Computed values

## La2TaNb3Ru6 (I4mm)
PET-OMat-S (machine-learned potential) results
remark: doubtful: the cell and its end members may not have kept one structure
energy of mixing from LaNb2Ru3 and LaTa2Ru3 in the P4/mmm structure: 0.765 meV/atom